Computed values

Calculations on YAgSe2 (space group R-3m, rhombohedral) with r2SCAN+rVV10 yield an average atomic basin volume of silver from Bader analysis of 33.1 Å3, an average atomic basin volume of yttrium from Bader analysis of 15.1 Å3 and an average atomic basin volume of selenium from Bader analysis of 35.8 Å3. With r2SCAN+rVV10, we obtain for La3ZnN (space group Pm-3m, cubic) a lanthanum 5d occupation number per atom of 2.1, a band center ε_5d − EF of occupied La states of -1.36 eV, a lanthanum 4f occupation number per atom of 0.2, a band center ε_4f − EF of occupied La states of -1.79 eV, a zinc 3d occupation number per atom of 10 and a band center ε_3d − EF of occupied Zn states of -6.50 eV.